DFT results

Ga2SbAs (I-42d), (102) surface by DFT-r2SCAN -> molecular CH₄ adsorption energy (DFT, r2SCAN) -0.09 eV